DFT results

## monoclinic Ba2Sr2NiCu4Ga [P21/m]
r2SCAN results
total magnetic moment: 0.00 μB per formula unit

## Li6CrO5Br [I-4m2]
r2SCAN+U results
total spin moment per formula unit: 1.00 μB